Task: estimate the r²SCAN result for tetragonal IrPt2Rh (I-4m2, No. 119).
Answer: conventional cell volume (8 atoms) 116.7 Å³

Task: estimate the r²SCAN result for WMo2 (Fmmm).
Answer: conventional cell volume 189.6 Å³ and number of atoms in the cell 12

Q: What does r²SCAN give for orthorhombic C2KSb (Immm, No. 71)?
A: The conventional cell volume is 708.8 Å³ and the number of formula units Z is 8.

Q: What does r²SCAN give for triclinic Ag6CaF12 (P1, No. 1)?
A: The conventional cell volume (19 atoms) is 287.7 Å³ and the volume per atom is 15.14 Å³.

Task: estimate the optB88-vdW result for cubic InPd3 (Pm-3m, No. 221).
Answer: conventional cell volume (4 atoms) 66.56 Å³ and volume per atom 16.64 Å³

Task: estimate the PET-OMat (a learned potential that was trained on PBE), at its own relaxed structure and not DFT's result for L21 GeMnRh2.
Answer: conventional cell volume (16 atoms) 223.8 Å³ and volume per atom 13.99 Å³

Q: What does PBEsol give for triclinic B2MoV (P-1, No. 2)?
A: The conventional cell volume (Z = 2) is 76.62 Å³ and the volume per atom is 9.577 Å³.

Q: What does PBE give for monoclinic NbRu4Sc2Si4Ta (Pm, No. 6)?
A: The conventional cell volume is 184.8 Å³ and the number of formula units Z is 1.

Q: What does r²SCAN give for CsRuO3 (Pbcm)?
A: The conventional cell volume is 394.8 Å³, the number of atoms in the cell is 20 and the volume per atom is 19.74 Å³.

Q: What does r²SCAN give for GeSiO4 (I-4)?
A: The conventional cell volume is 184.0 Å³ and the number of atoms in the cell is 12.

Task: estimate the r²SCAN result for tetragonal ClF5Pb2 (I4mm, No. 107).
Answer: conventional cell volume (16 atoms) 391.0 Å³

Q: What does PBEsol give for trigonal Ba2NiO6Pd (P-3m1, No. 164)?
A: The conventional cell volume (10 atoms) is 137.6 Å³.

Task: estimate the rVV10 result for trigonal AgGaTe2 (P3m1, No. 156).
Answer: conventional cell volume 245.2 Å³, number of formula units Z 2 and volume per atom 30.65 Å³

Q: What does r²SCAN give for orthorhombic Ga5Ir6Mn (Immm, No. 71)?
A: The conventional cell volume (24 atoms) is 332.4 Å³.

Task: estimate the r²SCAN result for tetragonal AsBiLi6 (P4/mmm, No. 123).
Answer: conventional cell volume 132.8 Å³ and number of formula units Z 1

Task: estimate the r²SCAN result for trigonal Be35O36Tc (P3m1, No. 156).
Answer: conventional cell volume (72 atoms) 509.8 Å³

Task: estimate the r²SCAN result for Sm2PdO4 (Cmce).
Answer: conventional cell volume (Z = 4) 390.6 Å³

Q: What does r²SCAN give for orthorhombic CoMnNi14 (Amm2, No. 38)?
A: The conventional cell volume is 343.1 Å³ and the number of atoms in the cell is 32.

Task: estimate the MACE-MPA-0 (machine-learned potential) result for V2WFe (Fm-3m).
Answer: conventional cell volume 214.3 Å³ and number of atoms in the cell 16

Q: What does r²SCAN give for tetragonal La2O6ScTi (I4/m, No. 87)?
A: The conventional cell volume (20 atoms) is 254.2 Å³ and the volume per atom is 12.71 Å³.

Q: What does PBEsol give for cubic NNd3Sr (Pm-3m, No. 221)?
A: The conventional cell volume (5 atoms) is 131.5 Å³ and the volume per atom is 26.29 Å³.

Task: estimate the SCAN result for rhombohedral Ba2F7Tl (R-3, No. 148).
Answer: conventional cell volume (hexagonal axes, Z = 18) 3026 Å³

Task: estimate the LDA result for monoclinic FO2PbSb (P2_1/m, No. 11).
Answer: conventional cell volume (Z = 2) 163.3 Å³

Q: What does r2SCANh give for Bi4Ge3O12 (I-43d)?
A: The conventional cell volume (Z = 4) is 1167 Å³ and the volume per atom is 15.36 Å³.

Task: estimate the r²SCAN result for ScFe2B2 (Cmmm).
Answer: conventional cell volume (10 atoms) 105.1 Å³

Q: What does r²SCAN give for Cs (Im-3m)?
A: The conventional cell volume (2 atoms) is 244.0 Å³ and the volume per atom is 122.0 Å³.

Task: estimate the PBEsol result for orthorhombic O2SrZn (Cmcm, No. 63).
Answer: conventional cell volume 217.0 Å³ and number of atoms in the cell 16

Q: What does HSE06 give for monoclinic Al2Ge3NiRu4 (Cm, No. 8)?
A: The conventional cell volume (20 atoms) is 260.7 Å³.

Task: estimate the r²SCAN result for monoclinic Cr3P6Sb2W (Cm, No. 8).
Answer: conventional cell volume 362.2 Å³ and number of atoms in the cell 24

Q: What does PBEsol give for CsLiTa2O6 (Fm-3m)?
A: The conventional cell volume is 520.4 Å³ and the number of formula units Z is 4.

Q: What does PBEsol give for triclinic S8ScY3 (P1, No. 1)?
A: The conventional cell volume is 256.2 Å³ and the number of formula units Z is 1.

Q: What does LDA give for trigonal Bi4S7Sn (P-3m1, No. 164)?
A: The conventional cell volume (Z = 1) is 289.9 Å³.